{"formula": "Sc3MgO", "sg": "Pm-3m", "case": "partner: Mg(0001)", "xc": "GGA-PBEsol", "work of adhesion to Mg(0001) by PBEsol [J/m²]": 1.97, "wetting ratio with Mg(0001) by PBEsol": 1.57}